{"formula": "orthorhombic La5Ge2Bi2", "sg": "Cmce", "xc": "r²SCAN+rVV10", "saturation magnetization [T]": 0.029, "Fermi-level spin polarization [%]": 34}
{"formula": "monoclinic PuK2Rb3O6", "sg": "C2/m", "xc": "r²SCAN+U", "saturation magnetization [T]": 0.051}
{"formula": "monoclinic UCs3F6", "sg": "C2/m", "xc": "r²SCAN+U", "saturation magnetization [T]": 0.14}
{"formula": "cubic AgNa6Br8", "sg": "Fm-3m", "xc": "r²SCAN+rVV10", "saturation magnetization [T]": 0.029, "Fermi-level spin polarization [%]": -100}